rhombohedral RuCuBi2O6 (#146), at 2 GPa by DFT (r2SCAN) (remark: not the ground state; doubtful: so small a gap may close between the k-points) => calculated VBM–CBM gap 0.05 eV
triclinic BaCoNb2O8 (#2) by r2SCAN+U => elastic modulus c11 71.5 GPa, elastic modulus c12 27.1 GPa, elastic modulus c13 35.9 GPa, elastic modulus c22 143 GPa, elastic modulus c23 31.6 GPa, elastic modulus c33 103 GPa
hexagonal Na3Ba3BiAs2 (#189) by r2SCAN+rVV10 => heat of formation -1.04 eV atom⁻¹
monoclinic Nb4C3O2 (#8) by DFT (r2SCAN) => modulus of elasticity in shear 130 GPa, Young's modulus (Y) 322 GPa
BaCu2O2 (I41/amd) by r2SCAN+SOC => intrinsic a-axis thermopower at 900 K -842 uV/K, thermopower S (undoped, c direction, 900 K) -445 uV/K
orthorhombic Au2Zn3 (#43) by DFT (r2SCAN) => volume 15.4 A^3/atom
F-43m InP(110) on Fm-3m PbSe(110) by r2SCAN+rVV10 => work of separation 0.97 J/m2, shortest film–substrate distance 2.68 Å, interfacial dipole 0.64 eV
monoclinic LiBe2AsH2 (#11) by DFT (r2SCAN) => Be quadrupolar coupling constant CQ (absolute value) 0.243 MHz, highest nuclear quadrupole resonance frequency of beryllium 0.124 MHz, EFG tensor eigenvalue Vzz for As 1.44 ×10²¹ V/m², electric field gradient asymmetry η at the arsenic nucleus 0.36, As quadrupolar coupling constant CQ (absolute value) 10.8 MHz, highest nuclear quadrupole resonance frequency of arsenic 5.53 MHz
amorphous ZrxSi1−xO2 (x = 0.9)/Ga2AsP stack by dielectric-dependent PBE0 (remark: a learned potential made the glass; this method failed its lab check) => calculated insulator bandgap Eg 5.698 eV
triclinic BaAg2GeSe3S (#1) by r2SCAN+rVV10 and r2SCAN => maximum longitudinal piezoelectric modulus e 0.19 C m⁻², longitudinal piezoelectric d constant maximised over direction 5.3 pC/N, maximum shear piezoelectric response d_shear 11.3 pC/N, magnitude of the hydrostatic piezoelectric coefficient dh 2.4 pC/N, highest longitudinal piezoelectric coefficient g 50.0 mV m/N, maximum thickness-mode electromechanical coupling coefficient k_t² 0.6 %
cubic NbPt3 (#221), on the lattice of NbRh3 by DFT (r2SCAN) => lowest Γ-point phonon frequency excluding acoustic modes (imaginary reported as negative) 130.2 cm^-1
monoclinic CuMn2AlO6 (#15) by r2SCAN+U => volumetric mass density 4.59 g cm⁻³
cubic Ca3Cu4Al4 (#217) by DFT (r2SCAN) => imaginary part of the dielectric constant due to interband transitions at 3 eV 8.0, imaginary part of the dielectric constant due to interband transitions at 5 eV 4.5
Ti4GeC2S (P-6m2) by DFT (LDA) => volume 12.3 A^3/atom
monoclinic C6H6NNaO3S (#14), F_O, site 4e at 0.09 0.24 0.46, in equilibrium with the phases into which the crystal would decompose by r2SCAN+rVV10 with HSE06 band edges => formation energy at the VBM for charge state 0 1.68 eV, formation energy at the VBM for charge state -1 4.41 eV
monoclinic Ca2InBiAs (#11) by r2SCAN+rVV10 => barycentre of the filled part of the Bi 6p band referenced to the Fermi energy -2.49 eV, n(As 4s) per atom summed over filled states 1.7, barycentre of the filled part of the As 4s band referenced to the Fermi energy -11.09 eV, n(As 4p) per atom summed over filled states 4.6, barycentre of the filled part of the As 4p band referenced to the Fermi energy -2.82 eV
monoclinic Na7Mg8CdOF23 (#6) by r2SCAN+rVV10 => volume 11.0 A^3/atom
hexagonal Na2AgAuTe2 (#187) by r2SCAN+rVV10 => calculated band gap with SOC 0.00 eV
tetragonal Ba2LaNbO6 (#87), -1.6% uniaxial strain along [100] by DFT (r2SCAN) (remark: without LO-TO splitting) => highest phonon wavenumber at q = 0 (without LO–TO splitting) 771 cm^-1
FeGa2Al6 (P-62m), (10-10) surface, 12.1 Å film by DFT (LDA) => magnetic moment per atom 0.05 μ_B/atom
amorphous Zn0.62In0.24Ga0.14O1.19 by r2SCAN+rVV10 (remark: a learned potential made the glass; this method failed its lab check; its conductivities tend to be low) => κAF at 300 K 0.779 W m⁻¹ K⁻¹, thermal diffusivity at 300 K 0.292 mm²/s
tetragonal Nb2VPt (#131), spins alternating (100) planes by DFT-PBEsol (remark: doubtful) => magnetic moment per atom 0.05 μ_B/atom
rhombohedral Ta2MnAl3 (#166) by DFT (r2SCAN) => ρλ along the worst axis 29.7 ×10⁻¹⁶ Ω m²
tetragonal CaPt3P (#99) by DFT-PBEsol => volume 17.2 A^3/atom
UO2Cl2 (Pnma), F on O's site, site 4c at 0.3 0.25 0.94, in equilibrium with the phases into which the crystal would decompose by r2SCAN with HSE06 band edges (remark: further charges may be stable) => formation energy at the VBM for charge state +1 -1.21 eV, formation energy at the VBM for charge state 0 0.12 eV
monoclinic Y2Fe2Al2C (#12) by DFT (r2SCAN) => largest magnetic moment from the spin density integrated over an atomic sphere 2.22 Bohr magnetons
trigonal Y2Pd12Sn7 (#147) by DFT (r2SCAN) => ρλ along the worst axis 29.9 ×10⁻¹⁶ Ω m²
monoclinic K2LaBiS4 (#10) by SevenNet-l3i5 (machine-learned potential) => volume 28.7 A^3/atom
tetragonal LaAuSb2 (#129) by r2SCAN+rVV10 => La 5d PDOS at EF (states/eV/La atom) 0.18, La 4f PDOS at EF (states/eV/La atom) 0.073, Au 5d PDOS at EF (states/eV/Au atom) 0.058, Sb 5s PDOS at EF (states/eV/Sb atom) 0.024, Sb 5p PDOS at EF (states/eV/Sb atom) 0.28
cubic Zr6CdAg (#200) by MACE-MPA-0 (machine-learned potential) => heat of formation -0.05 eV atom⁻¹
monoclinic TlMnCrO6 (#5) by r2SCAN+U => volume 11.0 A^3/atom
cubic LuRh3 (#221) by hybrid DFT (HSE06) => calculated VBM–CBM gap 0.00 eV